{"formula": "GaN–a-Si0.9Y0.1O1.67N0.19 interface", "xc": "dielectric-dependent PBE0", "remark": "a learned potential made the glass", "calculated E_g (insulator) [eV]": 7.881}
{"formula": "4H-SiC–a-Ta0.9Si0.1O2.45 interface", "xc": "dielectric-dependent PBE0", "remark": "a learned potential made the glass", "calculated E_g (insulator) [eV]": 5.79}
{"formula": "amorphous Ca0.9B0.1O1.05 on GaN", "xc": "dielectric-dependent PBE0", "remark": "a learned potential made the glass", "calculated E_g (insulator) [eV]": 5.196}
{"formula": "GaSb–a-B0.9Ca0.1O1.45 interface", "xc": "dielectric-dependent PBE0", "remark": "a learned potential made the glass; this method failed its lab check", "calculated E_g (insulator) [eV]": 9.472}
{"formula": "InAs–a-B2Hf2O7 interface", "xc": "dielectric-dependent PBE0", "remark": "a learned potential made the glass; this method failed its lab check", "calculated E_g (insulator) [eV]": 7.323}
{"formula": "GaN–a-P0.8Nb0.2O2.5 interface", "xc": "dielectric-dependent PBE0", "remark": "a learned potential made the glass", "calculated E_g (insulator) [eV]": 6.856}